IrThRb2O6 (R3, #146) was studied in r2SCAN (remark: the magnetic order is undecided), where its magnetization M equals 0.00 μ_B/atom.
Within r2SCAN+rVV10, V2P4S13 (P-1, #2) is found to have a magnetization M of 0.00 μ_B/atom.
Li5CuO3 (P3m1) was studied in r2SCAN, where its magnetization M equals 0.00 μ_B/atom.
Within r2SCAN+rVV10, GaZnSe2 (Pm, #6) is found to have a magnetization M of 0.00 μ_B/atom.